Simulation summary

We ran r2SCAN on CoS2Te (R-3m, no. 166) and found that its volume per atom is 19.2 Å3/atom.

When PbS2 (Pnnm) is calculated with r2SCAN, the volume per atom is 28.1 Å3/atom.